First-principles data

formula, symmetry, system, method, remark, result, experiment
tetragonal ZnAu7Sr2, P-4m2, -, r2SCAN meta-GGA, -, magnitude of the Zn quadrupole coupling constant 2.79 MHz; highest zero-field quadrupole resonance frequency of the Zn nuclei 0.837 MHz, -
La3Rh4Ga4, I-43m, -, r2SCAN meta-GGA, -, 5d-projected local density of states at the Fermi level per eV per lanthanum atom 0.79; 4f-projected local density of states at the Fermi level per eV per lanthanum atom 0.11; 4d-projected local density of states at the Fermi level per eV per rhodium atom 0.44; 4s-projected local density of states at the Fermi level per eV per gallium atom 0.055; 4p-projected local density of states at the Fermi level per eV per gallium atom 0.50, -
trigonal ordered Hg0.5Zn0.5Se0.5Te0.5, P3m1, -, PET-OMat-S (machine-learned potential), -, min. optical phonon freq. at Γ (imag. as negative) 14.40 1/cm, -
monoclinic CrMoSb4, Cm, (001) in-plane biaxial strain of +2.4%, DFT (PBEsol), -, net magnetic moment μ 0.00 Bohr magnetons per atom, -
tetragonal CuRb3F7, P4/mbm, -, r2SCAN meta-GGA, -, mean net atomic charge of Rb from Bader analysis 0.92 e; mean net atomic charge of Cu from Bader analysis 1.81 e; mean net atomic charge of F from Bader analysis -0.65 e, -
rhombohedral ordered Ga0.5Al0.5N, R3m, (0001) in-plane biaxial strain of +1%, DFT (PBEsol), -, cell volume per atom 11.1 Å³ per atom, -
Rb4AuBr3, Cmmm, -, r²SCAN+rVV10, -, formation energy from the elements -1.52 eV per atom, -
tetragonal Au2CaO4, I4_1/a, -, r2SCAN meta-GGA, -, distance to the convex hull 0.0 meV atom⁻¹; energy of cohesion 4.14 eV per atom; calculated density 9.09 g/cc; SOC-corrected formation energy -1.263 eV per atom, -
cubic MoYBa2O6(110), Fm-3m, slab thickness = 11.8 Å, DFT (PBEsol), -, electron work function 3.00 eV, -
hexagonal GaInZn4O7, P6_3/mmc, "(11-20) biaxial strain, ε∥ = -3.6%, ε⊥ = 0", r2SCAN meta-GGA, -, half-trace of the in-plane stress tensor (compression negative) -15.14 GPa, -
O3-type sodium chromium disulfide, -, -, r²SCAN and HSE06, -, strongest infrared line wavenumber 296 1/cm; IR intensity of the most intense mode 957 km/mol; total intensity of the IR-active modes 1249 km/mol; wavenumber of the highest-lying longitudinal polar phonon 369 1/cm, -
CuFe2InSe4, I-42m, -, r2SCAN meta-GGA, -, electron mass m* in the basal (ab) plane 0.96 mₑ; electron effective mass along the c axis 0.60 mₑ, -
rhombohedral Ga4HgP4Se, R3m, -, perturbation theory (r²SCAN), -, electronic contribution to the dielectric constant as entered in AMSET 9.8, -
tetragonal Ti3Ge(100), I-4, terminated by Ti over Ge and Ti, r2SCAN meta-GGA, -, surface energy 2.02 J m-2, -
YNi on InAlP2(001), -, -, r2SCAN meta-GGA, -, interfacial energy γ -1.41 J m-2, -
orthorhombic lithium hexachloroiridate(IV), Pnnm, -, r2SCAN meta-GGA, -, electron effective mass along the c axis 1.3 mₑ; effective electron mass in the a direction 2.4 mₑ; electron m* (∥ b) 2.5 mₑ, -
cubic Sn12Au4Ba, Im-3, -, r2SCAN meta-GGA, -, ωp 3.02 eV; root mean square (RMS) electron velocity on the Fermi surface 5.30 ×10⁵ m/s; ρ·λ 31.2 ×10⁻¹⁶ Ω m², -
MgCd2Se2S, Cmc21, -, HSE06 hybrid DFT, -, calculated bandgap energy 2.46 eV, -
film of orthorhombic Ba2ZnSb2(110) on tetragonal copper aluminum diselenide (101), -, -, r²SCAN+rVV10, -, W_sep 0.713 J m-2; minimum atom–atom distance between film and substrate 2.47 Å; dipole potential step across the interface -1.51 eV, -
hexagonal Al3GaAg3, P6_3/m, -, r2SCAN meta-GGA, -, Ag–Al nearest-neighbor distance 2.75 Å; Ag–Ga nearest-neighbor distance 2.80 Å, -
Cs2TeO3, P321, holes, HSE06 with spin–orbit coupling, -, Seebeck coefficient α for a doping density of 1e+18/cm³ at 600 K 776 μV K⁻¹; Seebeck coefficient α for a doping density of 1e+19/cm³ at 600 K 578 μV K⁻¹; Seebeck coefficient α for a doping density of 1e+20/cm³ at 600 K 379 μV K⁻¹; Seebeck coefficient α for a doping density of 1e+21/cm³ at 600 K 182 μV K⁻¹, -
diamond cubic Si, Fd-3m, -, BEEF-vdW, -, elastic stiffness constant C33 157 GPa; elastic stiffness constant C44 77.8 GPa; elastic stiffness constant C66 77.8 GPa, "C33 165.7 GPa (single crystal, literature standard; sample axes, axes 1 and 2 not cube axes), C44 79.6 GPa (single crystal, 298 K, adiabatic)"
monoclinic NpNa2Cs2Te4, C2/m, -, r²SCAN+rVV10, -, "m*h,b 1.8 mₑ; hole effective mass at 3 degrees from the crystallographic a direction 3.5 mₑ; hole effective mass at 3° from the normal to the ab plane 37 mₑ", -
monoclinic AuAgO2, P2_1/c, cadmium incorporated on the silver sublattice, HSE06 hybrid DFT, -, (0/+1) charge transition level above the VBM 1.73 eV; (0/+1) charge transition level below the CBM 0.08 eV, -
monoclinic Sn3HfS4Se4, Cm, -, r²SCAN+rVV10+SOC, doubtful: it includes the strain energy of another functional's geometry, formation energy from the elements -0.77 eV per atom, -
hexagonal Cu10Si3, P6_3/m, -, r2SCAN meta-GGA, -, ⟨V_Bader⟩(Cu) 11.2 Å^3; ⟨V_Bader⟩(Si) 14.1 Å^3, -
monoclinic W3Nb2B2, C2/m, -, r2SCAN meta-GGA, -, worst-axis ρ0λ 20.1 ×10⁻¹⁶ Ω m², -
K2Po(OH)6, R-3, -, r2SCAN meta-GGA, -, me* 0.76 mₑ, -
monoclinic K2Cd(SeCN)4·2H2O, C2/c, -, r²SCAN+rVV10, -, average on-site harmonic force constant for potassium 36 N/m; average on-site harmonic force constant for cadmium 84 N/m; average on-site harmonic force constant for carbon 717 N/m; average on-site harmonic force constant for oxygen 548 N/m; average on-site harmonic force constant for nitrogen 599 N/m; average on-site harmonic force constant for hydrogen 264 N/m, -
orthorhombic PdCsCl3, Ibam, hole carriers, HSE06 with spin–orbit coupling, "The holes are so heavy that they may hop rather than move in bands, which the calculation assumes", Seebeck coefficient α for a doping density of 1e+18/cm³ at 300 K 692 μV K⁻¹; Seebeck coefficient α for a doping density of 1e+19/cm³ at 300 K 494 μV K⁻¹; Seebeck coefficient α for a doping density of 1e+20/cm³ at 300 K 298 μV K⁻¹; Seebeck coefficient α for a doping density of 1e+21/cm³ at 300 K 113 μV K⁻¹, -
monoclinic VF3·2H2O, P2_1/c, -, r²SCAN+U+rVV10, -, distance to the convex hull 0.0 meV atom⁻¹; calculated density 2.65 g/cc, -
Ca2SiO4, P21/m, -, HSE06 hybrid DFT, -, calculated smallest valence-to-conduction band separation at the same k-point 6.45 eV; calculated fundamental gap including spin–orbit effects 6.45 eV, -